Computed values

cubic strontium zirconium oxide [Pm-3m]; r²SCAN with the gap of HSE06, with independent particles; n<sub>max</sub> at 450 nm: 2.03
AlSi<sub>4</sub>C<sub>4</sub>N [Cmc2<sub>1</sub>]; r²SCAN with the gap of HSE06, with independent particles; n<sub>max</sub> at 450 nm: 2.57